Computed values

Q: What does r2SCAN+rVV10 give for a film of orthorhombic LaLuO$_3$(100) on face-centered cubic Pd(100) (remark: an idealized interface; this method failed its lab check)?
A: The inverse areal capacitance of the interface with ions held fixed is -0.7 m²/F and the ΔEOT in the optical (ion-clamped) limit is -0.2 angstrom.

Task: estimate the r2SCAN+rVV10 result for Fm-3m SrF2(110) on Fm-3m Cu(110) (remark: an idealized interface; this method failed its lab check).
Answer: inverse areal capacitance of the interface with ions held fixed 1.8 m²/F and ΔEOT in the optical (ion-clamped) limit 0.6 angstrom

Q: What does r2SCAN+rVV10 give for a film of tetragonal LaOCl(001) on face-centered cubic Ag(100) (remark: an idealized interface; this method failed its lab check)?
A: The inverse areal capacitance of the interface with ions held fixed is 1.5 m²/F and the ΔEOT in the optical (ion-clamped) limit is 0.5 angstrom.

Task: estimate the r2SCAN+rVV10 result for a film of cubic SrF$_2$(110) on hexagonal Ti(10$\bar{1}$1) (remark: an idealized interface; this method failed its lab check).
Answer: inverse areal capacitance of the interface with ions held fixed -1.2 m²/F and ΔEOT in the optical (ion-clamped) limit -0.4 angstrom